Computed values

[r2SCAN+U] MoSrSiO5 (C2/c): magnetic moment = 0.00 μB/atom
[r²SCAN] Co3FeTi4 (I4/mmm), I4/mmm order with 50% unlike pairs: magnetic moment = 0.35 μB/atom
[r²SCAN] SnAgCoGe2 (I4/mmm) (remark: the magnetic order is undecided): magnetic moment = 0.00 μB/atom
[r2SCAN+U] WCs2F6 (P-3m1): magnetic moment = 0.22 μB/atom
[r²SCAN] Ca4LiNaRb2I12 (C2/m): magnetic moment = 0.00 μB/atom
[r2SCAN+U] CrMnSbF6 (C2/c): magnetic moment = 0.00 μB/atom
[GGA-PBEsol] Ni8Hf (I4/mmm), (1 1 0) face, 10.7 Å film: magnetic moment = 0.26 μB/atom
[HSE] Cr2FeGaN (P4/mmm), -1.2% biaxial strain in the (001) plane: magnetic moment = 1.55 μB/atom
[r2SCAN+rVV10] Ga2Mg2SeS4 (P-3m1): magnetic moment = 0.00 μB/atom
[r²SCAN] ZnLaO2 (Amm2): magnetic moment = 0.00 μB/atom
[B1WC] perovskite gadolinium scandate: magnetic moment = 1.40 μB/atom
[HSE] SrMoF6 (C2/m): magnetic moment = 0.25 μB/atom